DFT results

HfZrO$_{4}$ in Pc, fluorine incorporated on the oxygen sublattice paired with silicon incorporated on the hafnium sublattice (F$_{\mathrm{O}}$–Si$_{\mathrm{Hf}}$), atomically ordered alloy by hybrid DFT (HSE06) (remark: some electrons of F_O–Si_Hf(-2) may be the host's own; some electrons of Si_Hf(-2) may be the host's own) → binding energy (positive if they attract) (F_O(0) + Si_Hf(-2) → F_O–Si_Hf(-2)) 0.80 eV
alpha-Al2O3 in R-3c, Ge on Al's site next to N on O's site by hybrid DFT (HSE06) (remark: some electrons of Ge_Al(-3) may be the host's own) → binding energy (positive if they attract) (Fermi level at the conduction band's bottom) -0.90 eV
monoclinic Ga$_{2}$O$_{3}$, sulfur incorporated on the oxygen sublattice paired with an interstitial lithium atom (S$_{\mathrm{O}}$–Li$_{\mathrm{i}}$) by DFT (r2SCAN) → binding energy (positive if they attract) (S_O(+2) + Li_i(+1) → S_O–Li_i(+3)) -0.47 eV, binding energy (positive if they attract) (S_O(0) + Li_i(+1) → S_O–Li_i(+1)) 0.03 eV
alpha-quartz SiO2 in P3221, As on Si's site next to a vacancy of O by hybrid DFT (HSE06) → binding energy (positive if they attract) (As_Si(0) + v_O(0) → As_Si–v_O(0)) 2.24 eV, binding energy (positive if they attract) (As_Si(-1) + v_O(0) → As_Si–v_O(-1)) 1.19 eV
monoclinic HfO$_{2}$ in P2$_{1}$/c, sulfur incorporated on the oxygen sublattice paired with an interstitial nitrogen atom (S$_{\mathrm{O}}$–N$_{\mathrm{i}}$) by hybrid DFT (HSE06) (remark: S_O–N_i(-3) may not be converged; S_O–N_i can rearrange into a lower defect; N_i(-3) can rearrange into a lower defect; the host may rearrange around N_i(-3); N_i can rearrange into a lower defect; a level of S_O–N_i may be missing) → binding energy (positive if they attract) (Fermi level at the conduction band's bottom) 0.33 eV
GaN, arsenic incorporated on the nitrogen sublattice paired with boron incorporated on the gallium sublattice (As$_{\mathrm{N}}$–B$_{\mathrm{Ga}}$) by hybrid DFT (HSE06) (remark: As_N–B_Ga(+4) may not be converged) → binding energy (positive if they attract) (As_N(+1) + B_Ga(+1) + 2 h⁺ → As_N–B_Ga(+4)) 2.08 eV